{"formula": "La2SnAs", "sg": "Cmcm", "xc": "r²SCAN", "unit cell volume (16 atoms) [Å³]": 499.8}
{"formula": "In₃N₂As", "sg": "Imm2", "xc": "SevenNet-l3i5 (machine-learned potential)", "unit cell volume [Å³]": 236.0, "number of formula units Z": 2, "volume per atom [Å³]": 19.67}